DFT results

r2SCAN+U run on CsRbNpF6 (P-31c) finished: magnetic moment = 3.00 μB per formula unit
DFT-r2SCAN run on Y2Si5 (P21/m) finished: magnetic moment = 0.00 μB per formula unit
DFT-r2SCAN run on Co2HfSi (P63/mmc) finished: magnetic moment = 0.00 μB per formula unit
LAK run on HfFe4Pd (F-43m) finished: magnetic moment = 9.61 μB per formula unit